Q: What does G0W0 from r2SCAN, with spin-orbit coupling where it matters, at 300 K give for tetragonal TlYTe4 (#140) (start: r²SCAN, carriers: electrons)?
A: The electron DOS effective mass (G0W0) is 1.59 m_e.